Simulation summary

Crystal & Space group & Theory & Result & measured \\
\hline
cubic perovskite TaKO$_3$ & - & a calculation of effective masses (r2SCAN on HSE06's structure, without spin-orbit coupling) & averaged hole mass from the r2SCAN meta-GGA 2.01 m₀; conduction-band density of states effective mass 1.77 m₀; lightest principal electron mass 0.46 m₀; effective electron mass m$_n$* in the direction of largest mass 0.46 m₀; interband spacing to the next-higher band at the electron band edge 0.00 eV; DOS effective mass m$_d$* for holes 7.60 m₀ & electron mass 0.8 m_e (perovskite, density-of-states, Seebeck coefficient) \\
Tl$_4$Se$_2$O$_7$ & No. 8 & r2SCAN+rVV10 & mass density 7.44 g cm⁻³; cohesion energy 3.60 eV/atom & - \\